RbKCrF5 in C2/m | PBE+U | conventional cell volume (32 atoms) 533.4 Å³ | volume per atom 16.67 Å³
TiRhCoIn in I-4m2 | PET-OMat-S (machine-learned potential) | conventional cell volume (8 atoms) 120.8 Å³
W3VS6Se2 in P3m1 | rVV10 | conventional cell volume 229.4 Å³ | number of atoms in the cell 12 | volume per atom 19.11 Å³
Ti5Pt in Cmmm | r²SCAN | conventional cell volume 198.7 Å³ | number of atoms in the cell 12
Nd2PO2Cl in P21/m | r²SCAN | conventional cell volume 461.3 Å³ | number of atoms in the cell 24
Al2PSb in Pmn21 | PET-OMAD-S (machine-learned potential) | conventional cell volume 194.5 Å³ | number of atoms in the cell 8 | volume per atom 24.31 Å³
FeZrF6 in P-1 | r2SCAN+U | conventional cell volume (Z = 1) 123.8 Å³ | volume per atom 15.48 Å³
BAl3N2P2 in Pm | PET-OMat-S (machine-learned potential) | conventional cell volume (Z = 1) 106.3 Å³ | volume per atom 13.28 Å³
Sc3SiB5 in Imma | r²SCAN | conventional cell volume 395.3 Å³ | number of atoms in the cell 36
Sr2Ca2Sb2S in I4/mmm | PBEsol | conventional cell volume (14 atoms) 447.2 Å³
BaSrLaTaO6 in R3 | MS1 | conventional cell volume (hexagonal axes, 30 atoms) 475.2 Å³
h-boron nitride | rVV10 | conventional cell volume 36.42 Å³ | number of atoms in the cell 4
Rb4CaCd3Cl12 in Im-3m | LDA | conventional cell volume 1075 Å³ | number of atoms in the cell 40 | volume per atom 26.87 Å³
NbWAs2P2 in Cm | r²SCAN | conventional cell volume (12 atoms) 199.4 Å³
Mo2Ru2CP3 in P3m1 | r²SCAN | conventional cell volume (8 atoms) 105.5 Å³
Y2Cu2Al in P4/mbm | r²SCAN | conventional cell volume (10 atoms) 201.3 Å³